| Formula | Symmetry | Theory | Result |
|---|---|---|---|
| Y3Sc4S8 | No. 12 | r²SCAN | C44 42.2 GPa; C55 40.8 GPa; C66 39.7 GPa; C15 -0.3 GPa; C25 0.1 GPa; C35 0.8 GPa |
| CaIn3 | No. 194 | r²SCAN | C11 44.3 GPa; C12 44.5 GPa; C13 30.6 GPa; C33 80.6 GPa; C44 20.8 GPa |
| SrCa2Ag | No. 63 | r²SCAN | C11 28.9 GPa; C12 20.1 GPa; C13 21.1 GPa; C22 26.9 GPa; C23 14.2 GPa; C33 27.1 GPa |
| Bi2CoRhO6 | No. 14 | r²SCAN+U | C44 74.5 GPa; C55 59.1 GPa; C66 44.3 GPa; C15 -18.7 GPa; C25 -9.3 GPa; C35 -7.7 GPa |
| potassium neodymium tetraphosphate | No. 15 | r²SCAN | C44 27.6 GPa; C55 28.6 GPa; C66 23.8 GPa; C15 -2.2 GPa; C25 3.6 GPa; C35 -0.7 GPa |
| CrCo4Al5 | No. 123 | r²SCAN | C11 306 GPa; C12 72.2 GPa; C13 107 GPa; C33 187 GPa; C44 147 GPa; C66 130 GPa |
| MgAl6O10 | No. 8 | r²SCAN | C46 -45.5 GPa |
| BiAs3Se6 | No. 11 | r²SCAN+rVV10 | C11 56.7 GPa; C12 23.9 GPa; C13 17.2 GPa; C22 94.8 GPa; C23 13.9 GPa; C33 31.5 GPa |
| LaMgN3 | P-1 | r²SCAN | C11 159 GPa; C12 48.2 GPa; C13 47.3 GPa; C22 157 GPa; C23 32.0 GPa; C33 210 GPa |
| Ba3Zn2Ga2 | No. 12 | r²SCAN | C11 42.3 GPa; C12 19.9 GPa; C13 22.7 GPa; C22 43.0 GPa; C23 8.3 GPa; C33 44.8 GPa |
| TaV2O6 | No. 38 | r²SCAN+U | C11 414 GPa; C12 155 GPa; C13 147 GPa; C22 465 GPa; C23 51.5 GPa; C33 368 GPa |
| Li4(OH)3Br | No. 11 | r²SCAN | C46 1.1 GPa |
| CaRhAs | No. 139 | r²SCAN | C11 149 GPa; C12 66.2 GPa; C13 46.9 GPa; C33 120 GPa; C44 40.2 GPa; C66 75.3 GPa |
| VRu3Si2 | No. 123 | r²SCAN | C11 491 GPa; C12 137 GPa; C13 190 GPa; C33 444 GPa; C44 106 GPa; C66 130 GPa |
| Y3FeAlS7 | No. 173 | r²SCAN | C11 109 GPa; C12 42.7 GPa; C13 45.4 GPa; C33 111 GPa; C44 36.9 GPa |
| SrPt3Ge | No. 63 | r²SCAN | C11 138 GPa; C12 136 GPa; C13 116 GPa; C22 204 GPa; C23 103 GPa; C33 183 GPa |
| La2YZnS5 | No. 36 | r²SCAN | C44 28.2 GPa; C55 61.2 GPa; C66 40.8 GPa |
| NiPd2O2(SeO4) | No. 15 | r²SCAN+U | C46 -10.1 GPa |
| Ti4Pd2Zn5 | P2/m | r²SCAN | C44 24.4 GPa; C55 61.2 GPa; C66 11.2 GPa; C15 -2.3 GPa; C25 0.8 GPa; C35 -1.6 GPa |
| CuGeON | No. 26 | r²SCAN | C44 100 GPa; C55 20.3 GPa; C66 41.7 GPa |
| Sc2Pt3AuSi4 | No. 115 | r²SCAN | C11 200 GPa; C12 122 GPa; C13 160 GPa; C33 213 GPa; C44 42.9 GPa; C66 29.7 GPa |
| Ti2CoRhBi2 | No. 6 | r²SCAN | C11 202 GPa; C12 101 GPa; C13 105 GPa; C22 200 GPa; C23 105 GPa; C33 198 GPa |
| Y2GeBr2 | No. 166 | r²SCAN+rVV10 | C11 85.8 GPa; C12 21.2 GPa; C13 11.9 GPa; C33 33.6 GPa; C44 10.1 GPa; C14 -3.8 GPa |
| ScHf2Ru3 | No. 123 | r²SCAN | C11 373 GPa; C12 106 GPa; C13 98.0 GPa; C33 360 GPa; C44 75.8 GPa; C66 77.9 GPa |
| K3Bi5Cu2S10 | No. 58 | r²SCAN+rVV10 | C44 17.0 GPa; C55 28.8 GPa; C66 17.5 GPa |
| Mg2PtGe2 | No. 12 | r²SCAN | C46 7.5 GPa |
| MgGa2 | Pbam | r²SCAN | C44 17.5 GPa; C55 3.7 GPa; C66 39.2 GPa |
| barium metaniobate | No. 55 | r²SCAN | C44 59.6 GPa; C55 87.5 GPa; C66 54.2 GPa |
| LiAgAl2Se4 | No. 82 | r²SCAN | C16 -0.7 GPa |
| TlSrVO4 | No. 19 | r²SCAN | C11 109 GPa; C12 37.3 GPa; C13 46.5 GPa; C22 119 GPa; C23 37.1 GPa; C33 112 GPa |
| Pd2AuIn2 | No. 36 | r²SCAN | C44 17.8 GPa; C55 44.7 GPa; C66 29.7 GPa |
| Ti3NiRu2 | No. 123 | r²SCAN | C11 370 GPa; C12 128 GPa; C13 131 GPa; C33 326 GPa; C44 85.6 GPa; C66 82.7 GPa |